First-principles data

ScZr$_{3}$Ni$_{8}$ (space group R3m) by r²SCAN → mean Bader basin volume V$_{Bader}$ of Sc 10.4 Å³, mean Bader basin volume V$_{Bader}$ of Zr 13.9 Å³, mean Bader basin volume V$_{Bader}$ of Ni 14.0 Å³
Ce$_{2}$PH$_{4}$ (space group R-3m) by r²SCAN → mean Bader basin volume V$_{Bader}$ of Ce 18.6 Å³, mean Bader basin volume V$_{Bader}$ of P 24.7 Å³, mean Bader basin volume V$_{Bader}$ of H 7.9 Å³
Zr$_{5}$Sn$_{3}$ (space group P6$_{3}$/mcm) by r²SCAN → mean Bader basin volume V$_{Bader}$ of Zr 18.5 Å³, mean Bader basin volume V$_{Bader}$ of Sn 30.0 Å³
ordered Cd$_{0.25}$Zn$_{0.75}$Se (space group P-43m) by r²SCAN → mean Bader basin volume V$_{Bader}$ of Cd 21.4 Å³, mean Bader basin volume V$_{Bader}$ of Zn 15.0 Å³, mean Bader basin volume V$_{Bader}$ of Se 31.8 Å³
Tl$_{4}$VCl$_{7}$ (space group C2/m) by r2SCAN+U+rVV10 → mean Bader basin volume V$_{Bader}$ of Tl 30.4 Å³, mean Bader basin volume V$_{Bader}$ of V 9.4 Å³, mean Bader basin volume V$_{Bader}$ of Cl 30.0 Å³
CsZnVP$_{6}$O$_{18}$ (space group P1) by r2SCAN+U → mean Bader basin volume V$_{Bader}$ of Cs 38.6 Å³, mean Bader basin volume V$_{Bader}$ of Zn 8.3 Å³, mean Bader basin volume V$_{Bader}$ of V 8.0 Å³, mean Bader basin volume V$_{Bader}$ of P 2.9 Å³, mean Bader basin volume V$_{Bader}$ of O 16.6 Å³
NbRh$_{5}$Zn$_{2}$ (space group I4/mmm) by r²SCAN → mean Bader basin volume V$_{Bader}$ of Nb 11.9 Å³, mean Bader basin volume V$_{Bader}$ of Rh 15.6 Å³, mean Bader basin volume V$_{Bader}$ of Zn 10.8 Å³
Ba$_{4}$Sr$_{3}$In (space group P4/mmm) by r²SCAN → mean Bader basin volume V$_{Bader}$ of Ba 47.3 Å³, mean Bader basin volume V$_{Bader}$ of Sr 69.2 Å³, mean Bader basin volume V$_{Bader}$ of In 53.7 Å³
SrAu$_{2}$Al$_{3}$ (space group C2/m) by r²SCAN → mean Bader basin volume V$_{Bader}$ of Sr 20.1 Å³, mean Bader basin volume V$_{Bader}$ of Au 36.9 Å³, mean Bader basin volume V$_{Bader}$ of Al 11.4 Å³
LaCeSi$_{3}$ (space group Cmcm) by r²SCAN → mean Bader basin volume V$_{Bader}$ of La 22.6 Å³, mean Bader basin volume V$_{Bader}$ of Ce 23.3 Å³, mean Bader basin volume V$_{Bader}$ of Si 22.4 Å³
Pt$_{2}$AlCrO$_{8}$ (space group Immm) by r²SCAN → mean Bader basin volume V$_{Bader}$ of Pt 11.6 Å³, mean Bader basin volume V$_{Bader}$ of Al 3.3 Å³, mean Bader basin volume V$_{Bader}$ of Cr 6.9 Å³, mean Bader basin volume V$_{Bader}$ of O 10.8 Å³
Na$_{5}$AmNbP$_{4}$ (space group Cc) by r²SCAN → mean Bader basin volume V$_{Bader}$ of Na 10.6 Å³, mean Bader basin volume V$_{Bader}$ of Am 24.6 Å³, mean Bader basin volume V$_{Bader}$ of Nb 15.8 Å³, mean Bader basin volume V$_{Bader}$ of P 43.0 Å³